Task: estimate the Boltzmann equation in r2SCAN+rVV10 result for monoclinic Rb₃Cd₇TlIn₃Sb₁₃ in Cm (temperature: 300).
Answer: r2SCAN BTE lattice thermal conductivity at 300 K, averaged over x, y and z 0.35 W/m·K, lowest directional κL at 300 K (r2SCAN, phonon BTE) 0.33 W/m·K, r2SCAN Boltzmann-transport lattice thermal conductivity anisotropy (highest/lowest direction) at 300 K 1.10 and mode-averaged phonon linewidth normalized by frequency at 300 K in r2SCAN with van der Waals corrections 5.1 %

Task: estimate the Boltzmann equation in r2SCAN result for KAuO2 in Pmmm (temperature: 300).
Answer: r2SCAN BTE lattice thermal conductivity at 300 K, averaged over x, y and z 11.42 W/m·K, lowest directional κL at 300 K (r2SCAN) 2.13 W/m·K, r2SCAN anisotropy ratio (max/min) of the lattice thermal conductivity κL at 300 K 13.8, mode-averaged phonon linewidth normalized by frequency at 300 K with the r2SCAN meta-GGA 2.3 % and proportion of κL due to wave-like phonon tunnelling at 300 K (Boltzmann equation, r2SCAN) 1.28 %

Task: estimate the Boltzmann equation in r2SCAN+rVV10 result for monoclinic Te₂Se in C2 (temperature: 300).
Answer: r2SCAN BTE lattice thermal conductivity at 300 K, averaged over x, y and z 1.76 W/m·K, lowest directional κL at 300 K (r2SCAN, phonon BTE) 0.98 W/m·K, r2SCAN Boltzmann-transport lattice thermal conductivity anisotropy (highest/lowest direction) at 300 K 2.90, average phonon broadening relative to mode frequency at 300 K from the BTE with the r2SCAN functional 2.30 % and proportion of κL due to wave-like phonon tunnelling at 300 K (Boltzmann equation, r2SCAN) 2.37 %

Q: What does Boltzmann equation in r2SCAN give for rhombohedral YRhN₂ in R-3m (temperature: 300)?
A: The r2SCAN BTE lattice thermal conductivity at 300 K, averaged over x, y and z is 49.34 W/m·K, the lowest directional κL at 300 K (r2SCAN, phonon BTE) is 30.17 W/m·K, the r2SCAN Boltzmann-transport lattice thermal conductivity anisotropy (highest/lowest direction) at 300 K is 1.95, the average phonon broadening relative to mode frequency at 300 K from the BTE with the r2SCAN functional is 0.56 % and the proportion of κL due to wave-like phonon tunnelling at 300 K (Boltzmann equation, r2SCAN) is 0.28 %.